Computed values

orthorhombic MnRh₄Al₃ in No. 47 was studied in r²SCAN+SOC, where its spin magnetisation equals 0.50 T.

rhombohedral BaNi₂Ir in No. 166 was studied in r²SCAN+SOC, where its spin magnetisation equals 0.11 T.

Within r²SCAN+SOC, FeCoP in P-62m is found to have a spin magnetisation of 0.80 T.

tetragonal TiNi₄As₂ in No. 136 was studied in r²SCAN+SOC, where its spin magnetisation equals 0.10 T.

tetragonal FeCo₂RhN in No. 123 was studied in r²SCAN+SOC, where its spin magnetisation equals 1.60 T.

Within r²SCAN+SOC, trigonal RaFeTeO₆ in No. 149 is found to have a spin magnetisation of 0.33 T.

Within r²SCAN+SOC, orthorhombic CoPdPt in No. 63 is found to have a spin magnetisation of 0.79 T.

Within r²SCAN+SOC, tetragonal Pd₁₂Pt₃Au in No. 123 is found to have a spin magnetisation of 0.24 T.

monoclinic Fe₂Ni₂Pd₃ in No. 12 was studied in r²SCAN+SOC, where its spin magnetisation equals 1.14 T.

orthorhombic ScMnNi in No. 74 was studied in r²SCAN+SOC, where its spin magnetisation equals 0.78 T.